{"formula": "InPSeS3", "sg": "P1", "xc": "r2SCAN+rVV10", "energy above hull [meV/atom]": 26, "cohesive energy [eV/atom]": 3.47, "density [g/cm³]": 3.55}
{"formula": "Cs3CePu2Se6", "sg": "C2/m", "xc": "r2SCAN+rVV10", "energy above hull [meV/atom]": 2, "cohesive energy [eV/atom]": 4.42, "density [g/cm³]": 6.08}
{"formula": "As1 Cs1 Se3", "sg": "P21, No. 4", "xc": "r2SCAN+rVV10", "energy above hull [meV/atom]": 0.0, "cohesive energy [eV/atom]": 3.01, "density [g/cm³]": 4.44}
{"formula": "Br2 Cs2 I2 Zn1", "sg": "Ama2, No. 40", "xc": "r2SCAN+rVV10", "energy above hull [meV/atom]": 17, "cohesive energy [eV/atom]": 2.81, "density [g/cm³]": 4.17, "formation energy with spin-orbit coupling [eV/atom]": -1.497}
{"formula": "As2 Fr2 P1", "sg": "Fmmm, No. 69", "xc": "r2SCAN+rVV10", "energy above hull [meV/atom]": 20, "density [g/cm³]": 5.27, "formation energy with spin-orbit coupling [eV/atom]": -0.530}
{"formula": "Cr1 Ge2 La6 S14", "sg": "P1, No. 1", "xc": "r²SCAN", "energy above hull [meV/atom]": 0.0, "cohesive energy [eV/atom]": 5.20, "density [g/cm³]": 4.50}
{"formula": "BaZnO2", "sg": "Pnma", "xc": "r²SCAN", "energy above hull [meV/atom]": 42, "cohesive energy [eV/atom]": 4.52, "density [g/cm³]": 5.97}
{"formula": "F8 K1 Na2 Pb1", "sg": "P2/m, No. 10", "xc": "r²SCAN", "energy above hull [meV/atom]": 22, "cohesive energy [eV/atom]": 3.50, "density [g/cm³]": 3.81, "formation energy with spin-orbit coupling [eV/atom]": -2.405}
{"formula": "Br8 Mn1 Na3 Rb3", "sg": "R-3m, No. 166", "xc": "r2SCAN+U+rVV10", "energy above hull [meV/atom]": 43, "density [g/cm³]": 3.42}
{"formula": "Mg2 P4 Sr3", "sg": "C2/m, No. 12", "xc": "r²SCAN", "energy above hull [meV/atom]": 47, "cohesive energy [eV/atom]": 3.63, "density [g/cm³]": 3.27}
{"formula": "Cl8 Na2 Pu1 Sn1", "sg": "P2/m, No. 10", "xc": "r2SCAN+U", "energy above hull [meV/atom]": 82, "density [g/cm³]": 3.41}
{"formula": "Ce2O(PO4)2", "sg": "Cmce", "xc": "r²SCAN", "energy above hull [meV/atom]": 0.0, "cohesive energy [eV/atom]": 6.14, "density [g/cm³]": 3.98}
{"formula": "Cl6 Fe1 Mn1 Tl1", "sg": "P312, No. 149", "xc": "r2SCAN+U+rVV10", "energy above hull [meV/atom]": 24, "density [g/cm³]": 3.59, "formation energy with spin-orbit coupling [eV/atom]": -1.245}
{"formula": "Ca1 Cl3 Cs2 F1", "sg": "Immm, No. 71", "xc": "r2SCAN+rVV10", "energy above hull [meV/atom]": 42, "cohesive energy [eV/atom]": 4.07, "density [g/cm³]": 3.35}
{"formula": "Ga1 O6 Tm3", "sg": "Cmc21, No. 36", "xc": "r²SCAN", "remark": "4f levels left out", "energy above hull [meV/atom]": 7, "density [g/cm³]": 8.90}
{"formula": "Dy1 I1 Li2 O6", "sg": "R-3, No. 148", "xc": "r²SCAN", "remark": "4f levels left out", "energy above hull [meV/atom]": 0.0, "density [g/cm³]": 5.75, "formation energy with spin-orbit coupling [eV/atom]": -1.909}